Computed values

Within DFT (r2SCAN), tetragonal PdNiMn6N2 (space group P4/mmm, #123) is found to have a g(E_F) of 0.45 per eV per atom.
monoclinic In5Ru2La4 (space group P2/m, #10) was studied in DFT (r2SCAN), where its g(E_F) equals 0.67 per eV per atom.
Within DFT (r2SCAN), monoclinic SnCu3Se3S (space group Cm, #8) is found to have a g(E_F) of 0.48 per eV per atom.
Within DFT (r2SCAN), cubic Co2Cr3N (space group P4132, #213) is found to have a g(E_F) of 0.46 per eV per atom.
orthorhombic AuGdAs2 (space group Pnma, #62) was studied in DFT (r2SCAN), where its g(E_F) equals 0.10 per eV per atom.
Within DFT (r2SCAN), monoclinic Ga2Au4Ag (space group C2/m, #12) is found to have a g(E_F) of 0.25 per eV per atom.
tetragonal Ti2LaCa2O7 (space group I4/mmm, #139) was studied in r²SCAN+U, where its g(E_F) equals 0.083 per eV per atom.
Within DFT (r2SCAN), RuRh2IrGa4 (space group R-3m) is found to have a g(E_F) of 0.18 per eV per atom.
Ca5InSn4 (space group P4/mmm) was studied in DFT (r2SCAN), where its g(E_F) equals 0.37 per eV per atom.
tetragonal IrRh4V5 (space group P4/mmm, #123) was studied in DFT (r2SCAN), where its g(E_F) equals 0.96 per eV per atom.
Within r²SCAN+rVV10, ZrSb (space group P63/mmc) is found to have a g(E_F) of 0.39 per eV per atom.
Within DFT (r2SCAN), monoclinic Zn4Pd2Hf3 (space group C2/m, #12) is found to have a g(E_F) of 0.50 per eV per atom.
hexagonal Zn2Ta (space group P63/mmc, #194) was studied in DFT (r2SCAN), where its g(E_F) equals 0.32 per eV per atom.
IrAuZn2 (space group Cmmm) was studied in DFT (r2SCAN), where its g(E_F) equals 0.21 per eV per atom.
hexagonal Ir3Ni2Sr (space group P6/mmm, #191) was studied in DFT (r2SCAN), where its g(E_F) equals 0.94 per eV per atom.
monoclinic Sn2PtPd (space group P21/m, #11) was studied in DFT (r2SCAN), where its g(E_F) equals 0.35 per eV per atom.